Within r2SCAN, Cr3Ni12Ga [P4/mmm] (remark: metallic, and in good metals electrons carry most of the heat) is found to have a ratio of bulk modulus to shear modulus of 2.07, a longitudinal sound velocity of 6.05 km/s, a transverse wave speed cT of 3.28 km/s, an average acoustic velocity of 3.66 km/s, a ΘD of 490 K and a minimum lattice thermal conductivity κ_min of 1.4 W/m·K.
ordered W0.8Mo0.2 [I4/m] was studied in r2SCAN (remark: metallic, and in good metals electrons carry most of the heat), where its ratio of bulk modulus to shear modulus equals 2.03, its longitudinal sound velocity equals 5.44 km/s, its transverse wave speed cT equals 2.97 km/s, its average acoustic velocity equals 3.31 km/s, its ΘD equals 392 K and its minimum lattice thermal conductivity κ_min equals 1.0 W/m·K.